Calculated properties

formula; symmetry; theory; result
IrFeCr; No. 187; DFT (r2SCAN); "conventional cell volume (Z = 1) 39.06 Å³; volume per atom 13.02 Å³"
Rb2TeO4; I4/mmm; DFT (LDA); "conventional cell volume (Z = 2) 216.3 Å³; volume per atom 15.45 Å³"